Computed values

Formula; Symmetry; Theory; Volume dependence of the magnetic moment, ∂ln m/∂ln V; Bulk modulus B [GPa]
rhombohedral Eu3Pt7B2; #166; r²SCAN; 0.06; 153